vdW-DF-cx gives CaGeCl4 in C2 a calculated density of 2.58 g/cm3 and a formation energy with respect to competing phases of 17 meV per atom.
r2SCAN meta-GGA predicts that Li2Zn2SiTe5 in C2 has a calculated density of 4.61 g/cm3, a formation energy with respect to competing phases of 21 meV per atom and an E_coh of 2.82 eV per atom.
r2SCAN meta-GGA predicts that Ru2CaGe2 in I4/mmm has a calculated density of 7.13 g/cm3, an E_coh of 5.05 eV per atom and a D(E_F) of 0.38 per eV per atom.
DFT (PBE) gives Th2La2GeS5 in Pmn21 a calculated density of 6.49 g/cm3, a formation energy with respect to competing phases of 102 meV per atom, an E_coh of 5.82 eV per atom and a D(E_F) of 0.27 per eV per atom.
r2SCAN+U predicts that V3CrKO5 in Pm has a calculated density of 4.89 g/cm3 and a formation energy with respect to competing phases of 83 meV per atom.
r2SCAN meta-GGA predicts that Zr2SrBaO6 in Pmc21 has a calculated density of 5.80 g/cm3, a formation energy with respect to competing phases of 11 meV per atom and an E_coh of 6.81 eV per atom.
DFT (PBE) gives Be2ThKAs3 in I4mm a calculated density of 5.64 g/cm3, a formation energy with respect to competing phases of 83 meV per atom, an E_coh of 3.92 eV per atom and a D(E_F) of 0.19 per eV per atom.
r2SCAN meta-GGA predicts that Sc3SiC4 in Immm (no spin) has a calculated density of 3.94 g/cm3, an E_coh of 6.37 eV per atom and a D(E_F) of 0.25 per eV per atom.